| Compound | Space group | Method | Result |
|---|---|---|---|
| tetragonal USrP2S8 | P42/mbc, tetragonal | r2SCAN+rVV10 | effective valence band density of states (300 K) 4.8e+20 per cm³; separation of the two highest valence bands in the VBM spin channel 0.00 eV; energy distance to the opposite-spin VBM 0.62 eV |
| monoclinic TiCr2Na2Se6 | C2/m, monoclinic | r2SCAN | effective valence band density of states (300 K) 4e+19 per cm³; separation of the two highest valence bands in the VBM spin channel 0.00 eV; energy distance to the opposite-spin VBM 0.08 eV |
| cubic V3CeBa4O12 | Im-3m, cubic | r2SCAN+U | effective valence band density of states (300 K) 3.4e+20 per cm³; separation of the two highest valence bands in the VBM spin channel 0.00 eV; energy distance to the opposite-spin VBM 1.14 eV |
| trigonal CoSb2O6 | P321, trigonal | r2SCAN+U | effective valence band density of states (300 K) 7.1e+20 per cm³; separation of the two highest valence bands in the VBM spin channel 0.00 eV; energy distance to the opposite-spin VBM 0.06 eV |
| monoclinic CrZnO3 | C2/c, monoclinic | r2SCAN+U | effective valence band density of states (300 K) 1e+20 per cm³; separation of the two highest valence bands in the VBM spin channel 0.29 eV; energy distance to the opposite-spin VBM 1.24 eV |
| cubic MnNa6F8 | Fm-3m, cubic | r2SCAN+U | effective valence band density of states (300 K) 2e+21 per cm³; separation of the two highest valence bands in the VBM spin channel 0.00 eV |
| monoclinic UHg2Cs2Te4 | P2/m, monoclinic | r2SCAN+rVV10 | effective valence band density of states (300 K) 1.1e+20 per cm³; separation of the two highest valence bands in the VBM spin channel 0.21 eV; energy distance to the opposite-spin VBM 0.19 eV |
| Cs2KTiBr6 | Immm | r2SCAN+U+rVV10 | effective valence band density of states (300 K) 1.1e+20 per cm³; separation of the two highest valence bands in the VBM spin channel 1.04 eV; energy distance to the opposite-spin VBM 1.06 eV |
| Tl2UV2S6 | C2/m | r2SCAN | effective valence band density of states (300 K) 4.5e+19 per cm³; separation of the two highest valence bands in the VBM spin channel 0.36 eV; energy distance to the opposite-spin VBM 0.99 eV |
| trigonal Rb3EuP2O8 | P-3m1, trigonal | r2SCAN | effective valence band density of states (300 K) 4.2e+20 per cm³; separation of the two highest valence bands in the VBM spin channel 0.00 eV; energy distance to the opposite-spin VBM 0.20 eV |
| monoclinic IrRb2Te3O12 | C2/m, monoclinic | r2SCAN | effective valence band density of states (300 K) 5.9e+19 per cm³; separation of the two highest valence bands in the VBM spin channel 0.86 eV; energy distance to the opposite-spin VBM 0.25 eV |
| tetragonal TaCrAlO6 | P42nm, tetragonal | r2SCAN+U | effective valence band density of states (300 K) 5.7e+19 per cm³; separation of the two highest valence bands in the VBM spin channel 0.00 eV; energy distance to the opposite-spin VBM 0.19 eV |